First-principles data

[PBEsol] Ag2CdSnSe4 (space group Ama2, no. 40) (remark: doubtful: it relaxed to a cell whose proportions differ from the given one's by over 8%): conventional cell volume = 874.2 Å³, number of atoms in the cell = 32
[optPBE-vdW] TaMoS4 (space group Pmma, no. 51): volume of the conventional unit cell (12 atoms) = 235.1 Å³
[r2SCAN] LiTa6C6F2 (space group P-4m2): volume of the conventional unit cell (Z = 2) = 340.2 Å³
[PBE] Zn4SeTe3 (space group P3m1): volume of the unit cell (8 atoms) = 224.4 Å³
[r2SCANh] MnNi (space group P4/mmm, no. 123): volume of the unit cell (Z = 1) = 25.36 Å³
[r2SCAN] Ti2TlC (space group P63/mmc, no. 194): volume of the conventional unit cell (Z = 2) = 122.1 Å³, volume per atom = 15.26 Å³
[revTPSS] CeRu2Si2 (space group I4/mmm, no. 139): conventional cell volume = 166.2 Å³, number of atoms in the cell = 10, volume per atom = 16.62 Å³
[GFN1-xTB (tight binding)] PbGe7 (space group P3m1, no. 156): unit-cell volume = 209.5 Å³, number of formula units Z = 1